First-principles data

| Compound | Space group | Theory | Result |
|---|---|---|---|
| Ta3Ru | Immm, no. 71 | r²SCAN | elastic tensor component C11 378 GPa; elastic tensor component C12 180 GPa; elastic tensor component C13 171 GPa; elastic tensor component C22 375 GPa; elastic tensor component C23 178 GPa; elastic tensor component C33 340 GPa |
| C9H7BrN2O4 | P21, no. 4 | r2SCAN+rVV10 | elastic tensor component C11 18.3 GPa; elastic tensor component C12 7.8 GPa; elastic tensor component C13 10.2 GPa; elastic tensor component C22 17.5 GPa; elastic tensor component C23 12.3 GPa; elastic tensor component C33 24.4 GPa |
| Y7Pt2S2 | Imm2 | r²SCAN | elastic tensor component C44 27.6 GPa; elastic tensor component C55 44.8 GPa; elastic tensor component C66 44.1 GPa |
| V6RhPt | Pm-3, no. 200 | r²SCAN | elastic tensor component C11 431 GPa; elastic tensor component C12 137 GPa; elastic tensor component C44 91.9 GPa |
| Ag4P3Se4 | P-1, no. 2 | r²SCAN | elastic tensor component C11 56.6 GPa; elastic tensor component C12 14.6 GPa; elastic tensor component C13 17.9 GPa; elastic tensor component C22 48.7 GPa; elastic tensor component C23 26.3 GPa; elastic tensor component C33 59.8 GPa |
| ZnScMo3O8 | Cc | r2SCAN+U | elastic tensor component C46 2.5 GPa |
| Ca2Cu2Al | C2/c, no. 15 | r²SCAN | elastic tensor component C11 84.5 GPa; elastic tensor component C12 26.8 GPa; elastic tensor component C13 48.9 GPa; elastic tensor component C22 83.5 GPa; elastic tensor component C23 40.4 GPa; elastic tensor component C33 80.3 GPa |
| ordered BaSb0.5As0.5 | Cm, no. 8 | r2SCAN+rVV10 | elastic tensor component C46 -4.7 GPa |
| Ti4Ir2O | Fd-3m, no. 227 | r²SCAN | elastic tensor component C11 373 GPa; elastic tensor component C12 146 GPa; elastic tensor component C44 80.3 GPa |
| rhombohedral AgBiSe2 | R-3m | r²SCAN | elastic tensor component C11 98.0 GPa; elastic tensor component C12 47.4 GPa; elastic tensor component C13 47.4 GPa; elastic tensor component C33 75.7 GPa; elastic tensor component C44 17.2 GPa; elastic tensor component C14 3.1 GPa |
| Ta2PtSe2S4 | C2/m, no. 12 | r2SCAN+rVV10 | elastic tensor component C46 -3.1 GPa |
| Sr4CaFe5O15 | P4/m, no. 83 | r2SCAN+U | elastic tensor component C11 296 GPa; elastic tensor component C12 95.8 GPa; elastic tensor component C13 106 GPa; elastic tensor component C33 291 GPa; elastic tensor component C44 108 GPa; elastic tensor component C66 95.4 GPa |
| YCo2Sn2 | P21/m, no. 11 | r²SCAN | elastic tensor component C46 -2.3 GPa |
| Sr5SiSb2 | Pnma, no. 62 | r2SCAN+rVV10 | elastic tensor component C11 43.6 GPa; elastic tensor component C12 21.7 GPa; elastic tensor component C13 10.9 GPa; elastic tensor component C22 70.5 GPa; elastic tensor component C23 26.3 GPa; elastic tensor component C33 54.7 GPa |
| Ba2Te3 | P-1, no. 2 | r2SCAN+rVV10 | elastic tensor component C11 44.8 GPa; elastic tensor component C12 27.6 GPa; elastic tensor component C13 21.2 GPa; elastic tensor component C22 39.7 GPa; elastic tensor component C23 18.6 GPa; elastic tensor component C33 54.7 GPa |
| FeBr3 | R-3, no. 148 | r2SCAN+U+rVV10 | elastic tensor component C11 50.8 GPa; elastic tensor component C12 14.6 GPa; elastic tensor component C13 5.2 GPa; elastic tensor component C33 26.3 GPa; elastic tensor component C44 5.8 GPa; elastic tensor component C14 0.0 GPa |